DFT results

r2SCAN+rVV10 predicts that Nd$_2$RhSi$_3$ in P6/mmm, hexagonal has a cell volume (Z = 2) of 245.6 Å³.